SrLa2Ta2O3N4 (Cmc21) by HSE06 with spin-orbit coupling => overall share of the conduction edge's spins on one axis in HSE06 100 %, valley splitting of the valence edge in HSE06 0.000 meV, excess of the least direct gap over the band gap with spin-orbit coupling in HSE06 0.05 eV